Task: estimate the r2SCAN+rVV10 and r2SCAN result for CuInSe2 (I-42m).
Answer: 11 component of the elastic stiffness tensor in Voigt notation 41.7 GPa, 12 component of the elastic stiffness tensor in Voigt notation 33.4 GPa, 13 component of the elastic stiffness tensor in Voigt notation 16.0 GPa, 33 component of the elastic stiffness tensor in Voigt notation 36.8 GPa, 44 component of the elastic stiffness tensor in Voigt notation 7.6 GPa and 66 component of the elastic stiffness tensor in Voigt notation 36.7 GPa

Q: What does r2SCAN meta-GGA give for MoCr2Si (Ama2)?
A: The shear modulus μ is 140 GPa, the Young's modulus is 341 GPa, the Poisson coefficient is 0.22, the crystallographic density D_x is 7.44 g cm⁻³, the B is 201 GPa and the universal elastic anisotropy index is 0.07.

Task: estimate the DFT-LDA result for TaCdI4 (C2/m).
Answer: near-Fermi-level density of states (DOS, window half-width ≈ 0.2 eV) 0.622 states/eV per atom

Task: estimate the r2SCAN meta-GGA result for YWN3 (Cmcm).
Answer: n(Y 4d) per atom summed over filled states 1.3, occupied Y 4d band centre relative to the VBM -3.36 eV, n(W 5d) per atom summed over filled states 3.5, occupied W 5d band centre relative to the VBM -4.30 eV, n(N 2p) per atom summed over filled states 4.1 and occupied N 2p band centre relative to the VBM -3.02 eV

Q: What does r2SCAN+rVV10 give for Zr2N2AtI (C2/c) (remark: doubtful: it includes the strain energy of another functional's geometry)?
A: The formation enthalpy is -1.8 eV per atom.

Q: What does r2SCAN with spin–orbit coupling give for CuAl3As2Se2 (P-4m2) (remark: The undoped crystal's own electrons and holes change the coefficient by 10 μV/K or more up to 10¹⁸ per cm³ at 900 K, and the second set's often at heavier doping and lower temperature too. Those values hang on the gap, and on giving electrons and holes the same relaxation time. r2SCAN usually makes a gap too narrow. HSE06 gives these bands a gap of 1.97 eV)?
A: The intrinsic S at 900 K is -489 uV/K.

Task: estimate the r2SCAN+rVV10 result for K6OCl4 (R-3c).
Answer: energy above the convex hull 5 meV/atom, energy of cohesion 3.23 eV per atom and crystallographic density D_x 2.12 g cm⁻³

Q: What does r2SCAN meta-GGA give for La2Pt3CuSi4 (P-4m2)?
A: The ⟨V_Bader⟩(La) is 20.1 Å^3, the ⟨V_Bader⟩(Pt) is 23.9 Å^3, the ⟨V_Bader⟩(Cu) is 14.4 Å^3 and the ⟨V_Bader⟩(Si) is 13.6 Å^3.

Task: estimate the optB88-vdW result for BaCu2O2 (I41/amd) (+1% equibiaxial strain in (001)).
Answer: E_strain 0.907 meV/atom and mean in-plane normal stress in the tension-positive convention 0.870 GPa

Task: estimate the PBEsol+DMFT at 600 K with a fixed double counting, paramagnetic result for Fe3B2 (P4/mbm).
Answer: DMFT bandgap E_g in the PM phase 0.0 eV, DFT+DMFT mass enhancement factor 3.36, DMFT electronic specific heat coefficient per formula unit 104.7 mJ/(mol K²), largest equal-time local moment along one axis in DMFT 2.15 μB and largest long-lived local moment along one axis in paramagnetic DMFT 1.35 μB

Task: estimate the HSE06 hybrid DFT result for Si 2p3/2 core-level photoemission in hexagonal MoSi2.
Answer: binding energy E_B (E_VBM = 0) 100.12 eV

Task: estimate the PET-OMat-S (machine-learned potential) result for HgSc4Sb4S (R3m).
Answer: formation enthalpy -0.4 eV per atom

Task: estimate the PBEsol+DMFT result for TiVN (P21/c).
Answer: maximum long-time d-shell magnetic moment in the paramagnetic phase 0.131 μB, instantaneous d-shell moment (maximum over sites) 1.849 μB and mass enhancement factor 1.248

Task: estimate the r2SCAN with spin–orbit coupling result for positive charge carriers (holes) in BaSrMgP2 (Cmc21).
Answer: highest power factor normalised by the relaxation time at 300 K with a Seebeck coefficient of magnitude no less than 100 microvolts per K 4.6 ×10¹⁰ W/(m K² s)

Q: What does HSE06 hybrid DFT give for La3Cu3BiSb3 (R3c)?
A: The calculated minimum direct band gap is 0.52 eV.

Q: What does BLYP give for a neutral vacant O site (Va_O) (next to 1 Hf and 1 Mn) in Ba3Hf2MnO9 (P-3m1) (periodic cell with 30 atoms) (remark: doubtful)?
A: The calculated largest gap near E_F is 0.997 eV.

Task: estimate the r2SCAN+U result for Bi12FeO20 (I222).
Answer: specific heat capacity at constant volume c_V (T = 298 K) 0.241 kJ/(kg K)

Q: What does r2SCAN meta-GGA give for KBaP (F-43m)?
A: The ε_∞ (isotropic average) is 5.424, the static refractive index n(0) averaged over directions is 2.329 and the optical anisotropy Δn (n_e − n_o) is 0.000.

Task: estimate the r2SCAN+rVV10 result for EuPb2Bi (P4/mmm).
Answer: interband contribution to ε_2 at 3 eV 9.0 and interband contribution to ε_2 at 5 eV 5.5

Q: What does r2SCAN+rVV10 with HSE06 band edges give for a BiFeO3(11-20)/BaMg2Sb2(10-11) stack?
A: The valence band offset (BiFeO3 relative to BaMg2Sb2) is -2.52 eV and the conduction band offset (BiFeO3 relative to BaMg2Sb2) is -0.31 eV.

Q: What does r2SCAN meta-GGA give for ScMg5Pd4 (P4/mmm)?
A: The calculated bandgap is 0.0 eV.

Q: What does r2SCAN+rVV10 with HSE06 band edges give for V3S(110) deposited on AgInS2(110) (remark: this method failed a lab check: a barrier's change between two metals on one substrate)?
A: The n-type barrier height is 0.10 eV and the p-type barrier height is 1.36 eV.

Q: What does r2SCAN+rVV10 give for an Ag2Bi2Al2S3Cl8(0001) slab (P-62c) (Cl-terminated, with Al beneath)?
A: The surface energy σ is 0.1 J/m².

Task: estimate the GGA-PBEsol result for NbTi3C2N2 (I4/mmm).
Answer: lowest zone-center optical phonon frequency (negative if imaginary) 180.2 cm^-1, phonon-limited in-plane resistivity ρ_ab at 300 K 17.93 uOhm cm, phonon resistivity ρ_ph parallel to c at T = 300 K 25.52 uOhm cm, λ_e-ph 0.607 and electron mean free path at 300 K 4.774 nm